| crystal | space group | method | result |
|---|---|---|---|
| CuLaBa<sub>3</sub>As<sub>4</sub> | Pm, No. 6 | r2SCAN | volume of the conventional unit cell (72 atoms) 2272 Å³ |
| GaCoLu | P-62m, No. 189 | r2SCAN | volume of the conventional unit cell (9 atoms) 149.1 Å³ |
| Pt<sub>3</sub>IrW<sub>4</sub> | Fmm2, No. 42 | r2SCAN | volume of the conventional unit cell 486.2 Å³; number of formula units Z 4 |
| Sc6As4TeS | C2/m | PET-MAD-S 1.6 (machine-learned potential) | volume of the conventional unit cell 500.0 Å³; number of formula units Z 2; volume per atom 20.83 Å³ |